Computed values

## Mg$_6$SeS$_5$ in C2/m
r2SCAN meta-GGA results
total spin moment per formula unit: 0.00 μB

## In$_{16}$Fe$_3$La$_4$ in P4/mmm
r2SCAN meta-GGA results
total spin moment per formula unit: 0.00 μB

## Ni$_5$Cr in P4/mmm
r2SCAN meta-GGA results
remark: another spin order may be lower
total spin moment per formula unit: 3.66 μB

## Cd$_{26}$AgSe$_{26}$At in F$\bar{4}$3m
HSEsol results
total spin moment per formula unit: 0.00 μB

## NiCo$_3$Fe$_2$O$_8$ in R$\bar{3}$m
RPBE results
remark: doubtful; another spin order may be lower
total spin moment per formula unit: 7.0 μB

## Bi8O9Se3 in Imm2
DFT (PBEsol) results
total spin moment per formula unit: 0.00 μB

## PdCaGe in P2$_1$3
r2SCAN meta-GGA results
total spin moment per formula unit: 0.00 μB

## SbO$_3$H in Fdd2
r2SCAN meta-GGA results
total spin moment per formula unit: 0.00 μB

## Zn$_3$Au$_2$Y in P6/mmm
r2SCAN meta-GGA results
total spin moment per formula unit: 0.00 μB

## V$_3$P$_4$O$_{14}$ in P2$_1$/c
r2SCAN+U results
remark: the magnetic order is undecided
total spin moment per formula unit: 0.00 μB

## GaNi$_2$Co in P4/mmm
r2SCAN+rVV10 results
total spin moment per formula unit: 2.19 μB

## NbTaTi$_2$O$_8$ in C2/m
DFT (PBE) results
remark: another spin order may be lower
total spin moment per formula unit: 1.44 μB

## Li$_3$GeSe$_3$ in R$\bar{3}$
r2SCAN+rVV10 results
total spin moment per formula unit: 0.00 μB

## 2H-lead(II) iodide
r2SCAN+rVV10 results
total spin moment per formula unit: 0.00 μB

## Li2Ti4N5 in C2/m
r2SCAN meta-GGA results
total spin moment per formula unit: 0.00 μB

## CsBaICl2 in Pnma
DFT (PBE) results
total spin moment per formula unit: 0.00 μB

## InSb2Te4 in R-3m
optB86b-vdW results
total spin moment per formula unit: 0.00 μB

## Pd$_8$Co in I4/mmm
r2SCAN meta-GGA results
total spin moment per formula unit: 4.72 μB

## V$_3$Al$_2$Na$_3$O$_{12}$ in Ia$\bar{3}$d
r2SCAN meta-GGA results
total spin moment per formula unit: 0.00 μB

## La3AlS6 in Cmc21
HSE06 hybrid DFT results
total spin moment per formula unit: 0.00 μB

## RhOs$_3$SrB$_4$ in Pc
r2SCAN meta-GGA results
remark: the magnetic order is undecided
total spin moment per formula unit: 0.32 μB

## spinel tricobalt tetroxide
LDA (VWN) results
remark: doubtful: the run may have ended in a false, metastable or unconverged electronic or spin state; other calculations of this phase find no net moment
total spin moment per formula unit: 3.00 μB

## Pt13In9 in C2/m
r2SCAN meta-GGA results
total spin moment per formula unit: 0.00 μB

## LiIr4Al3 in Im-3m
r2SCAN meta-GGA results
total spin moment per formula unit: 0.00 μB